- monoclinic Pu2Te6Tl3U (space group C2/m): HSE calculated minimum direct band gap 1.36 eV
- monoclinic CrLa2MgO6 (space group C2/m): r2SCAN+U shifted to the HSE06 gap principal refractive index at 589 nm (axis close to the bc-plane normal) 2.10, refractive index along the b axis at 589 nm 2.29, index of refraction at 589 nm for light polarized 10° from the c-axis 2.32
- inverse Heusler AlFe2Ni: r²SCAN second-order elastic constant C11 257 GPa, second-order elastic constant C12 144 GPa, second-order elastic constant C44 146 GPa
- tetragonal As2CuLa2O2Ti (space group P-4m2): r²SCAN second-order elastic constant C11 171 GPa, second-order elastic constant C12 52.3 GPa, second-order elastic constant C13 55.6 GPa, second-order elastic constant C33 110 GPa, second-order elastic constant C44 36.7 GPa, second-order elastic constant C66 62.7 GPa